Co12Mo2WTa (P-6m2, #187) | r2SCAN (remark: another spin order may be lower) | magnetic moment 5.78 μB per formula unit
Fe42WGe13As2 (I4mm, #107) | r2SCAN (remark: the magnetic order is undecided) | magnetic moment 108.42 μB per formula unit
AgRhYSi (Cmcm, #63) | PBEsol | magnetic moment 0.00 μB per formula unit
MnCa3SrO5 (Cm, #8) | r²SCAN+U | magnetic moment 0.00 μB per formula unit
Be2ZnTe3 (Cc, #9) | r2SCAN | magnetic moment 0.00 μB per formula unit
Fe2O2F5 (Imma, #74) | r²SCAN+U | magnetic moment 1.00 μB per formula unit
AuAgCo2 (P-6m2, #187) | r2SCAN (remark: another spin order may be lower) | magnetic moment 3.79 μB per formula unit
HfY10CaON11 (P4/mmm, #123) | r²SCAN+rVV10 | magnetic moment 0.00 μB per formula unit
MnCo6As4 (P-6m2) | r2SCAN | magnetic moment 7.52 μB per formula unit
Cr2MnO8 (P-3, #147) | r²SCAN+rVV10 (remark: the magnetic order is undecided) | magnetic moment 3.00 μB per formula unit
CaSi7N10 (Pc, #7) | r²SCAN+rVV10 | magnetic moment 0.00 μB per formula unit
MgYbGe (Pnma, #62) | r2SCAN | magnetic moment 0.00 μB per formula unit
ScCuSrTe3 (Cmcm, #63) | r²SCAN+rVV10 | magnetic moment 0.00 μB per formula unit
ZrK2Ge2O7 (C2/c, #15) | HSE06 | magnetic moment 0.00 μB per formula unit
Cr2Ba2TlF11 (I4/mmm, #139) | r²SCAN+U | magnetic moment 0.00 μB per formula unit
Cr2MnO5 (C2/c, #15) | r²SCAN+U | magnetic moment 0.00 μB per formula unit